crystal  space group  method  result
FeCoGa  P-3m1  DFT (r2SCAN)  unit-cell volume (6 atoms) 71.76 Å³; volume per atom 11.96 Å³
Sc3AuAl2  P4/mmm  PET-OMat-S (machine-learned potential)  volume of the conventional unit cell 117.2 Å³; number of atoms in the cell 6; volume per atom 19.53 Å³
LuRhIn5  P4/mmm  DFT (r2SCAN)  cell volume V 156.2 Å³; number of formula units Z 1
Rh2Pt5  C2/m  DFT (PBEsol)  volume of the unit cell 204.1 Å³; number of atoms in the cell 14; volume per atom 14.58 Å³